Calculated properties

Formula, Space group, Theory, Remark, Result
BaIrSi, Cmce, r²SCAN, -, density of states at the Fermi energy including spin-orbit interaction 0.36 per eV per atom
monoclinic Cu₃Ga₃Te₄Se₂, "C2, no. 5", r²SCAN, -, high-frequency dielectric constant ε∞ (r2SCAN) 11.02
Na6(PF6)F6, P-1, r²SCAN, -, hull distance 62 meV atom⁻¹; atomization energy per atom 3.81 eV atom⁻¹; density ρ 2.55 g/cc
orthorhombic TaRh₃Ge₃, "Pnma, no. 62", r²SCAN, -, total magnetic moment per atom 0.00 μB per atom
tetragonal AgInSiSe₄, "I4̄, no. 82", r²SCAN+rVV10, -, m* of holes parallel to the (001) plane 1.4 m_0; hole effective mass along the c axis 0.68 m_0
amorphous Ti71Ta16Zr13 oxide, -, r²SCAN+rVV10, a learned potential made the glass; this method failed its lab check; its conductivities tend to be low, AF thermal conductivity at 300 K 1.01 W/(m·K); thermal diffusivity α at 300 K 0.398 mm²/s
tetragonal RbKZrCl₆, "I4̄, no. 82", PET-OMAD-S+D3(BJ) (machine-learned potential), -, enthalpy of formation -2.10 eV atom⁻¹
triclinic AuV₂O₆, "P1̄, no. 2", r²SCAN+U, -, average partial charge on gold by Bader partitioning 1.17 e; average partial charge on vanadium by Bader partitioning 2.30 e; average partial charge on oxygen by Bader partitioning -0.96 e